Computed values

1. Ca2AlSbO6 (space group P2_1/c), holes: HSE06 with spin–orbit coupling thermoelectric power (TEP) at 900 K with doping of 1e+18 per cubic centimetre 841 μV K⁻¹, thermoelectric power (TEP) at 900 K with doping of 1e+19 per cubic centimetre 643 μV K⁻¹, thermoelectric power (TEP) at 900 K with doping of 1e+20 per cubic centimetre 445 μV K⁻¹, thermoelectric power (TEP) at 900 K with doping of 1e+21 per cubic centimetre 251 μV K⁻¹
2. YCuMgTe3 (space group P2_1/m), electrons: HSE06 with spin–orbit coupling thermoelectric power (TEP) at 900 K with doping of 1e+18 per cubic centimetre -503 μV K⁻¹, thermoelectric power (TEP) at 900 K with doping of 1e+19 per cubic centimetre -358 μV K⁻¹, thermoelectric power (TEP) at 900 K with doping of 1e+20 per cubic centimetre -181 μV K⁻¹, thermoelectric power (TEP) at 900 K with doping of 1e+21 per cubic centimetre -75 μV K⁻¹
3. stannite CZTSe, electrons: HSE06 with spin–orbit coupling thermoelectric power (TEP) at 900 K with doping of 1e+18 per cubic centimetre -294 μV K⁻¹, thermoelectric power (TEP) at 900 K with doping of 1e+19 per cubic centimetre -213 μV K⁻¹, thermoelectric power (TEP) at 900 K with doping of 1e+20 per cubic centimetre -132 μV K⁻¹
4. PrCoAl4 (space group Pmma), electrons: r2SCAN with spin–orbit coupling (remark: The undoped crystal's own electrons and holes change the coefficient by 10 μV/K or more up to 10²¹ per cm³ at 300 K, up to 10²¹ at 600 K and up to 10²¹ at 900 K, and the second set's often at heavier doping and lower temperature too. Those values hang on the overlap, and on giving electrons and holes the same relaxation time. In the DFT code and without spin-orbit coupling, HSE06 gives these bands no gap) thermoelectric power (TEP) at 900 K with doping of 1e+18 per cubic centimetre -6 μV K⁻¹, thermoelectric power (TEP) at 900 K with doping of 1e+19 per cubic centimetre -7 μV K⁻¹, thermoelectric power (TEP) at 900 K with doping of 1e+20 per cubic centimetre -8 μV K⁻¹, thermoelectric power (TEP) at 900 K with doping of 1e+21 per cubic centimetre -23 μV K⁻¹
5. ordered CdTe0.8Se0.2 (space group P3m1), holes: r2SCAN with spin–orbit coupling (remark: The undoped crystal's own electrons and holes change the coefficient by 10 μV/K or more up to 10¹⁹ per cm³ at 900 K, and the second set's often at heavier doping and lower temperature too. Those values hang on the gap, and on giving electrons and holes the same relaxation time. r2SCAN usually makes a gap too narrow. HSE06 gives these bands a gap of 0.89 eV) thermoelectric power (TEP) at 900 K with doping of 1e+18 per cubic centimetre 112 μV K⁻¹, thermoelectric power (TEP) at 900 K with doping of 1e+19 per cubic centimetre 356 μV K⁻¹, thermoelectric power (TEP) at 900 K with doping of 1e+20 per cubic centimetre 206 μV K⁻¹, thermoelectric power (TEP) at 900 K with doping of 1e+21 per cubic centimetre 87 μV K⁻¹
6. tetragonal double perovskite strontium zinc tungstate, electrons: r2SCAN with spin–orbit coupling thermoelectric power (TEP) at 900 K with doping of 1e+18 per cubic centimetre -831 μV K⁻¹, thermoelectric power (TEP) at 900 K with doping of 1e+19 per cubic centimetre -633 μV K⁻¹, thermoelectric power (TEP) at 900 K with doping of 1e+20 per cubic centimetre -435 μV K⁻¹, thermoelectric power (TEP) at 900 K with doping of 1e+21 per cubic centimetre -238 μV K⁻¹
7. langasite-type La3Zn3Ge2SbO14, electrons: HSE06 with spin–orbit coupling thermoelectric power (TEP) at 900 K with doping of 1e+18 per cubic centimetre -535 μV K⁻¹, thermoelectric power (TEP) at 900 K with doping of 1e+19 per cubic centimetre -338 μV K⁻¹, thermoelectric power (TEP) at 900 K with doping of 1e+20 per cubic centimetre -157 μV K⁻¹
8. Ga3PTe3 (space group Cm), electrons: HSE06 with spin–orbit coupling thermoelectric power (TEP) at 900 K with doping of 1e+18 per cubic centimetre -186 μV K⁻¹, thermoelectric power (TEP) at 900 K with doping of 1e+19 per cubic centimetre -302 μV K⁻¹, thermoelectric power (TEP) at 900 K with doping of 1e+20 per cubic centimetre -196 μV K⁻¹, thermoelectric power (TEP) at 900 K with doping of 1e+21 per cubic centimetre -78 μV K⁻¹
9. Zn5In2S8 (space group I-4m2), electrons: HSE06 with spin–orbit coupling thermoelectric power (TEP) at 900 K with doping of 1e+18 per cubic centimetre -438 μV K⁻¹, thermoelectric power (TEP) at 900 K with doping of 1e+19 per cubic centimetre -246 μV K⁻¹, thermoelectric power (TEP) at 900 K with doping of 1e+20 per cubic centimetre -95 μV K⁻¹
10. rhombohedral barium titanate, electrons: r2SCAN with spin–orbit coupling thermoelectric power (TEP) at 900 K with doping of 1e+18 per cubic centimetre -823 μV K⁻¹, thermoelectric power (TEP) at 900 K with doping of 1e+19 per cubic centimetre -625 μV K⁻¹, thermoelectric power (TEP) at 900 K with doping of 1e+20 per cubic centimetre -427 μV K⁻¹, thermoelectric power (TEP) at 900 K with doping of 1e+21 per cubic centimetre -234 μV K⁻¹
11. pyrite-type palladium diarsenide, electrons: r2SCAN with spin–orbit coupling (remark: The undoped crystal's own electrons and holes change the coefficient by 10 μV/K or more up to 10²¹ per cm³ at 300 K, up to 10²¹ at 600 K and up to 10²¹ at 900 K, and the second set's often at heavier doping and lower temperature too. Those values, of which some even have their sign reversed, hang on the overlap, and on giving electrons and holes the same relaxation time. r2SCAN can close a real gap. HSE06 gives these bands no gap) thermoelectric power (TEP) at 900 K with doping of 1e+18 per cubic centimetre 25 μV K⁻¹, thermoelectric power (TEP) at 900 K with doping of 1e+19 per cubic centimetre 24 μV K⁻¹, thermoelectric power (TEP) at 900 K with doping of 1e+20 per cubic centimetre 19 μV K⁻¹, thermoelectric power (TEP) at 900 K with doping of 1e+21 per cubic centimetre -31 μV K⁻¹
12. KNaThF6 (space group P-3), electrons: HSE06 with spin–orbit coupling thermoelectric power (TEP) at 900 K with doping of 1e+18 per cubic centimetre -763 μV K⁻¹, thermoelectric power (TEP) at 900 K with doping of 1e+19 per cubic centimetre -565 μV K⁻¹, thermoelectric power (TEP) at 900 K with doping of 1e+20 per cubic centimetre -368 μV K⁻¹, thermoelectric power (TEP) at 900 K with doping of 1e+21 per cubic centimetre -182 μV K⁻¹
13. AgMgGaF6 (space group P-31c), electrons: r2SCAN with spin–orbit coupling thermoelectric power (TEP) at 900 K with doping of 1e+18 per cubic centimetre -557 μV K⁻¹, thermoelectric power (TEP) at 900 K with doping of 1e+19 per cubic centimetre -360 μV K⁻¹, thermoelectric power (TEP) at 900 K with doping of 1e+20 per cubic centimetre -177 μV K⁻¹
14. barium indate (space group P4/mmm), electrons: HSE06 with spin–orbit coupling thermoelectric power (TEP) at 900 K with doping of 1e+18 per cubic centimetre -462 μV K⁻¹, thermoelectric power (TEP) at 900 K with doping of 1e+19 per cubic centimetre -268 μV K⁻¹, thermoelectric power (TEP) at 900 K with doping of 1e+20 per cubic centimetre -104 μV K⁻¹
15. rubidium strontium phosphate (space group Pnma), electrons: r2SCAN with spin–orbit coupling thermoelectric power (TEP) at 900 K with doping of 1e+18 per cubic centimetre -535 μV K⁻¹, thermoelectric power (TEP) at 900 K with doping of 1e+19 per cubic centimetre -338 μV K⁻¹, thermoelectric power (TEP) at 900 K with doping of 1e+20 per cubic centimetre -156 μV K⁻¹
16. bixbyite dysprosium oxide, electrons: r2SCAN with spin–orbit coupling thermoelectric power (TEP) at 900 K with doping of 1e+18 per cubic centimetre -548 μV K⁻¹, thermoelectric power (TEP) at 900 K with doping of 1e+19 per cubic centimetre -352 μV K⁻¹, thermoelectric power (TEP) at 900 K with doping of 1e+20 per cubic centimetre -168 μV K⁻¹, thermoelectric power (TEP) at 900 K with doping of 1e+21 per cubic centimetre -41 μV K⁻¹